Calculated properties

With DFT (r2SCAN), we obtain for La8Ag2Zn (space group C2/m) a formation energy per atom of -0.15 eV/atom.

With DFT (r2SCAN), we obtain for Sr2BiIn3O8 (space group R3m) a slope of Eg versus pressure of 33.0 meV/GPa, a calculated volume deformation potential of the band gap aV of -3.23 eV, a calculated hydrostatic deformation potential of the lowest direct gap (dE/d ln V) of -3.37 eV and a bulk modulus B of 97.8 GPa.

Calculations on BaCoRuO5 (space group P-1) with r2SCAN+U yield an elastic modulus c24 of 16.5 GPa, an elastic modulus c25 of 24.8 GPa, an elastic modulus c26 of -19.6 GPa, an elastic modulus c34 of -45.0 GPa, an elastic modulus c35 of 16.0 GPa and an elastic modulus c36 of -11.0 GPa.

Calculations on SmCrS3 (space group Pnma) with DFT (r2SCAN) yield an elastic modulus c44 of 61.3 GPa, an elastic modulus c55 of 56.1 GPa and an elastic modulus c66 of 73.1 GPa.

Calculations on double perovskite Ba2LaIrO6 (space group R-3) with DFT (r2SCAN) yield an average spin moment per Ir atom including induced moments of 1.98 μ_B.

With DFT (r2SCAN), we obtain for Ca2Au3AlGe4 (space group P-4m2) a lightness in the CIE L*a*b* color space of 75, a color coordinate a* of 3, a b* (CIELAB color) of -1 and a CIE 1976 a,b chroma of 3.

With r2SCAN+rVV10, we obtain for Cs3Tl2InCl6 (space group C2/m) a me* (DOS) of 0.51 m_0, a conduction band effective density of states Nc at 300 K of 9.1e+18 per cm³, a gap to the next-higher conduction band of 1.28 eV, a valence-band hole effective mass of 7.7 m_0, a hole DOS effective mass of 9.6 m_0 and an effective density of states in the valence band at 300 K of 7.4e+20 per cm³.

With hybrid DFT (HSE06), we obtain for CsF5 (space group P63/mmc) a calculated energy gap of 3.45 eV.

Calculations on CsCaTiBr6 (space group C2) with hybrid DFT (HSE06) yield a maximum magnitude of the atomic-sphere moment μ(Ti) of 0.87 μ_B.

Calculations on a neutral vacancy on the Y sublattice in yttrium dodecaboride (space group Fm-3m) (Y-rich) with DFT (r2SCAN) yield an energy of formation with atoms fixed at their unrelaxed positions of 6.33 eV.

With r2SCAN+rVV10 shifted to the HSE06 gap, we obtain for Rb2CdBr2Cl2 (space group I4/mmm) a RI (long-wavelength limit) of 1.72, an optical dielectric constant of 2.96, a refractive index n (λ = 589 nm) of 1.75, a birefringence Δn at long wavelengths of 0.030, a birefringence Δn at 589 nm of 0.035 and an Abbe no. of 32.

With r2SCAN with HSE06 band edges, we obtain for a Zr atom occupying a Sc lattice site in ZnSc2S4 thiospinel (at the defect's most favorable μ limit) a formation energy E_f of the defect with charge +1 for a Fermi level at the top of the valence band of -1.58 eV and a formation energy E_f of the defect with charge 0 for a Fermi level at the top of the valence band of -0.03 eV.

With r2SCAN+rVV10, we obtain for Sr3ScSb3 (space group P21/c) a mean atoms-in-molecules (AIM) charge on Sr of 1.42 e, a mean atoms-in-molecules (AIM) charge on Sc of 1.48 e and a mean atoms-in-molecules (AIM) charge on Sb of -1.91 e.

Calculations on amorphous In35.14O60.58Sn3.6Zn0.68 with r2SCAN+rVV10 (remark: a learned potential made the glass) yield a Cahill-Pohl minimum thermal conductivity at 300 K of 0.88 W m-1 K-1, a high-T Cahill-Watson-Pohl minimum thermal conductivity of 0.98 W m-1 K-1, a longitudinal wave velocity of 4.93 km s⁻¹ and a transverse elastic wave velocity of 2.43 km s⁻¹.

Calculations on Ba2HgCu (space group R3m) with MACE-MPA-0 (machine-learned potential) yield a bulk modulus B of 10 GPa.

Calculations on RuW2AlN4 (space group P3m1) with PET-OMat-S (machine-learned potential) yield a bulk modulus B of 230 GPa.